## LaNiRuGe2 (I-4m2), neutral Ru-on-Ge antisite, 25-atom cell
vdW-DF2 results
density of states N(E) averaged over approximately EF ± 0.4 eV: 0.687 states/eV per atom

## LaPt2Al (Pnma)
r2SCAN meta-GGA results
DOS(EF) (with SOC): 0.57 per eV per atom
spin-orbit-corrected cohesive energy E_coh: 5.63 eV/atom

## Ba3Mg2As4 (C2/m)
r2SCAN+rVV10 results
mean vibrational frequency: 137 cm^-1
θD (from mean phonon frequency): 264 K
width of the widest forbidden frequency range between phonon bands: 52 cm^-1
vibrational energy at 0 K: 25.5 meV per atom
specific heat at constant volume at 298 K: 0.282 J/g·K

## Cu2ZnSnSeS3 (P1), Al on Sn's site
HSE06 hybrid DFT results
acceptor ionization energy (0/-): 0.06 eV
transition level ε(0/-) measured down from the CBM: 1.10 eV

## CsTl2InF6 (R-3m)
r2SCAN+SOC results
valence-band spin-splitting energy: 0.00 meV
valence-band linear Rashba/Dresselhaus spin-splitting coefficient: 0.00 eV Å
spin splitting of the conduction band: 0.00 meV
linear spin-splitting coefficient of the conduction band: 0.00 eV Å

## stannite-type CuZn2GaSe4
ensemble Monte Carlo (on r2SCAN's valleys corrected by HSE06) results
electron ⟨v⟩ over the first 50 nm travelled at F = 100 kV/cm: 3.65 10⁷ cm/s
electron drift velocity at 100 kV/cm: 0.72 10⁷ cm/s

## CaSn2Ge (P4/mmm)
r2SCAN meta-GGA results
average Ca Bader charge: 1.32 e
average Sn Bader charge: -0.35 e
average Ge Bader charge: -0.62 e

## Ca2Pt4CuP3 (P-4m2)
r2SCAN meta-GGA results
nearest-neighbour Pt–P distance: 2.29 angstrom
nearest-neighbour Pt–Cu distance: 2.45 angstrom
nearest-neighbour Ca–Cu distance: 3.15 angstrom